DFT results

r²SCAN+U predicts that K2MnOF4 (space group P4/mmm) has a unit cell volume of 125.3 Å³ and a number of formula units Z of 1.

r²SCAN+rVV10 predicts that C16H16N6O8 (space group C2) has a cell volume V (92 atoms) of 863.0 Å³.

DFT (PBEsol) predicts that barium strontium tin oxide (BaSr2SnO) (space group P4/mmm) has a unit cell volume of 140.9 Å³ and a number of formula units Z of 1.

r2SCAN meta-GGA gives IInO6Pb (space group P312) a volume of the unit cell of 134.6 Å³ and a number of formula units Z of 1.

DFT (PBE) gives tetragonal N3Nb4 a unit cell volume of 167.7 Å³ and a number of atoms in the cell of 14.

r²SCAN+rVV10 predicts that Ga2NP (space group P-3m1) has a unit-cell volume (4 atoms) of 51.61 Å³ and a volume per atom of 12.90 Å³.

r²SCAN+rVV10 predicts that potassium pentafluorotellurate (space group Pbcm) has a cell volume (28 atoms) of 460.3 Å³ and a volume per atom of 16.44 Å³.

DFT (PBE) gives calcium copper oxide (CaCuO2) (space group P4/mmm) a conventional cell volume (4 atoms) of 48.15 Å³.

SCAN predicts that CuAu-ordered GaAlAs2 (space group P-4m2) has a conventional cell volume (4 atoms) of 91.36 Å³.

DFT (PBEsol) gives intermetallic La4ZnAg5 (space group Amm2) a unit cell volume of 490.9 Å³ and a number of formula units Z of 2.

PET-OMat-S (machine-learned potential) gives Y2Hf3NbRh6 (space group I4mm) a unit cell volume (24 atoms) of 441.5 Å³.

r2SCAN meta-GGA gives intermetallic MoAgNi2 (space group I-4m2) a cell volume of 105.6 Å³ and a number of atoms in the cell of 8.

r²SCAN+D4 gives indium gallium aluminum sulfide (InGaAl2S6) (space group R3) a cell volume V (hexagonal axes) of 552.7 Å³ and a number of formula units Z of 3.

r2SCAN meta-GGA gives vanadium monosulfide (space group P6_3/mmc) a cell volume V (4 atoms) of 62.68 Å³.

r2SCAN meta-GGA gives calcium aluminum tin oxide (Ca2Al2Sn2O9) (space group Pbcn) a volume of the conventional unit cell of 738.0 Å³ and a number of formula units Z of 4.

HSEsol predicts that titanium manganese rhodium germanide (TiMnRhGe) (space group F-43m) has a unit cell volume of 203.2 Å³ and a number of formula units Z of 4.